With PBEsol, we obtain for GaInCdGeN4 (I-4) (-3% axial strain in the [100] direction) a cell volume per atom of 13.1 A^3/atom. Calculations on intermetallic MgTaFe4 (F-43m) with r2SCAN yield a cell volume per atom of 13.3 A^3/atom. With SevenNet-0 (machine-learned potential), we obtain for hafnium titanium niobium silicide (HfTiNb2Si8) (P2) a cell volume per atom of 15.1 A^3/atom. With LDA, we obtain for ordered MgS0.5Se0.5 (R-3m) a cell volume per atom of 18.5 A^3/atom.